First-principles data

| compound | space group | functional | energy separation between the two highest valence bands [eV] |
|---|---|---|---|
| Cu1 S7 Sm3 Sn1 | P6<sub>3</sub> | DFT-r2SCAN | 0.00 |
| Mo1 Se4 W1 | P-6m2 | r²SCAN+rVV10 | 0.35 |
| Ag1 Bi1 Cr2 O8 | P-3m1 | DFT-r2SCAN | 0.00 |